DFT results

With optB86b-vdW, we obtain for BaSrPdZn (R3m, rhombohedral) a cell volume (hexagonal axes) of 411.3 Å³, a number of atoms in the cell of 12 and a volume per atom of 34.28 Å³. Calculations on ordered K₀.₅Na₄.₅InO₄ (Pnma, orthorhombic) with DFT (r2SCAN) yield a cell volume (80 atoms) of 1175 Å³. Calculations on Sn4Se3Te (Cmmm) with DFT-PBEsol yield a volume of the conventional unit cell (16 atoms) of 439.4 Å³. Calculations on PtAl₅ (P3̄m1, trigonal) with DFT (r2SCAN) yield a conventional cell volume of 94.49 Å³ and a number of formula units Z of 1. With PET-OMat-S (machine-learned potential), we obtain for TiCo (Pm3̄m, cubic) a unit-cell volume (Z = 1) of 26.52 Å³ and a volume per atom of 13.26 Å³. With DFT (r2SCAN), we obtain for SrNi₅Si₃ (Cmcm, orthorhombic) a unit cell volume (36 atoms) of 504.7 Å³. Calculations on ZrNb₅Ir₂ (P4̄m2, tetragonal) with DFT (r2SCAN) yield a unit cell volume (Z = 1) of 139.5 Å³. With hybrid DFT (HSE06), we obtain for La₂TaNbO₈ (C2, monoclinic) a volume of the unit cell of 330.2 Å³ and a number of formula units Z of 2. Calculations on NiTaO₄ (I4₁md, tetragonal) with DFT (r2SCAN) yield a unit-cell volume of 254.4 Å³ and a number of atoms in the cell of 24. Calculations on cubic BaCl₂ (Fm3̄m, cubic) with DFT-PBE yield a unit-cell volume of 400.5 Å³ and a number of formula units Z of 4. Calculations on ordered Si₀.₁₂₅Ge₀.₈₇₅ (P4̄3m, cubic) with DFT (LDA) yield a cell volume of 172.0 Å³ and a number of atoms in the cell of 8. Calculations on Au3Pd (Pmm2) with r2SCAN+rVV10+SOC yield a unit cell volume (Z = 1) of 65.86 Å³ and a volume per atom of 16.47 Å³. Calculations on CSiO4 (P-6m2) with PET-OMat-S (machine-learned potential) yield a volume of the unit cell of 162.6 Å³ and a number of formula units Z of 2. Calculations on LiNiFeO₄ (C2/c, monoclinic) with r2SCAN+U yield a cell volume V of 274.4 Å³ and a number of formula units Z of 4. Calculations on half-Heusler ZrCoBi with r2SCAN+SOC yield a unit cell volume (Z = 4) of 236.1 Å³. With DFT (r2SCAN), we obtain for Cd2Zn3S5 (Imm2) a unit cell volume of 434.2 Å³ and a number of formula units Z of 2.